According to r2SCAN, monoclinic BaP2 [P21/c] has a volume of the unit cell (Z = 6) of 489.4 Å³.
At the r2SCAN+rVV10 level, orthorhombic GaAlN2 [Pmn21] shows a volume of the unit cell of 86.64 Å³ and a number of formula units Z of 2.
At the PBEsol level, Y4Ru2Ag [R-3m] shows a volume of the unit cell (hexagonal axes) of 469.6 Å³ and a number of atoms in the cell of 21.
At the r2SCAN+rVV10 level, Rb3ScSb2Se6 [C2/m] shows a volume of the unit cell (24 atoms) of 703.7 Å³.
At the r2SCAN+rVV10 level, orthorhombic CsI2Br [Pnma] shows a volume of the unit cell (Z = 4) of 680.6 Å³ and a volume per atom of 42.54 Å³.
At the PBE level, iodargyrite (AgI) shows a volume of the unit cell of 145.6 Å³ and a number of atoms in the cell of 4.
At the HSE06+D3 level, trigonal SiBiSe3 [P-31m] shows a volume of the unit cell (Z = 2) of 280.1 Å³.
At the BEEF-vdW level, Si9C7 [R3m] shows a volume of the unit cell (hexagonal axes) of 552.3 Å³ and a number of atoms in the cell of 48.
According to r2SCAN+rVV10, orthorhombic TiO(SeO3) [P212121] has a volume of the unit cell (24 atoms) of 309.6 Å³ and a volume per atom of 12.90 Å³.
At the HSE06 level, triclinic Bi8In3RuTa4O27F [P1] shows a volume of the unit cell of 630.1 Å³, a number of formula units Z of 1 and a volume per atom of 14.32 Å³.
According to r2SCAN, tetragonal Cs2MgH4 [I4/mmm] has a volume of the unit cell of 273.5 Å³ and a number of atoms in the cell of 14.
According to r2SCAN+rVV10, gamma-CHBr3 has a volume of the unit cell (10 atoms) of 231.0 Å³.
At the PBEsol level, ScAlO3 [R3c] shows a volume of the unit cell (hexagonal axes, Z = 6) of 292.8 Å³.
According to PBEsol, trigonal Li2CrO2 [P-3m1] has a volume of the unit cell of 44.51 Å³ and a number of atoms in the cell of 5.
At the r2SCAN+SOC level, rhombohedral SrAu2Al [R-3m] shows a volume of the unit cell (hexagonal axes) of 283.3 Å³ and a number of formula units Z of 3.
At the vdW-DF2 level, monoclinic Ge2BiSb3S8 [Cm] shows a volume of the unit cell (Z = 2) of 781.2 Å³.
At the SOGGA level, tetragonal LiSrAs [P4/nmm] shows a volume of the unit cell of 135.5 Å³ and a number of formula units Z of 2.
According to PBEsol, tetragonal AgCo2Al3 [P4/mmm] has a volume of the unit cell of 76.88 Å³ and a number of formula units Z of 1.
According to PBEsol, cubic NaCdBi [F-43m] has a volume of the unit cell of 352.0 Å³ and a number of atoms in the cell of 12.
According to MACE-MPA-0+D3(BJ) (machine-learned potential), rhombohedral Y2SrTiO6 [R32] has a volume of the unit cell (hexagonal axes, 30 atoms) of 448.9 Å³ and a volume per atom of 14.96 Å³.
At the r2SCAN level, Pt [Fm-3m] shows a volume of the unit cell (4 atoms) of 61.66 Å³.
At the r2SCAN level, tetragonal Mg2Ir5AlB2 [P4/mbm] shows a volume of the unit cell of 257.2 Å³, a number of atoms in the cell of 20 and a volume per atom of 12.86 Å³.
At the r2SCAN level, cubic La3CSb [Pm-3m] shows a volume of the unit cell (Z = 1) of 139.6 Å³.
According to LDA, ZnHgSn2As4 [I-4] has a volume of the unit cell of 412.0 Å³ and a number of formula units Z of 2.
According to PBEsol, tetragonal Sc3Zn2Ga [P4/mmm] has a volume of the unit cell (Z = 1) of 108.1 Å³.
At the PET-OMat-S (machine-learned potential) level, rhombohedral AlTaCSi [R3m] shows a volume of the unit cell (hexagonal axes, Z = 3) of 160.9 Å³.
At the MACE-MPA-0 (machine-learned potential) level, ScZnAlC2 [P-4m2] shows a volume of the unit cell (Z = 1) of 67.75 Å³ and a volume per atom of 13.55 Å³.
According to PBEsol, CoNiSi2 [Pmn21] has a volume of the unit cell (8 atoms) of 92.77 Å³.
At the r2SCAN level, cubic CaCoH3 [Pm-3m] shows a volume of the unit cell (Z = 1) of 43.75 Å³ and a volume per atom of 8.750 Å³.
At the PBE level, trigonal SrMg2Sb2 [P-3m1] shows a volume of the unit cell of 155.2 Å³ and a number of formula units Z of 1.
According to PBEsol, monoclinic ZrTiO4 [C2] has a volume of the unit cell of 154.1 Å³ and a number of atoms in the cell of 12.
According to PBEsol, trigonal Fe3CoSi4 [P3] has a volume of the unit cell (Z = 3) of 256.1 Å³.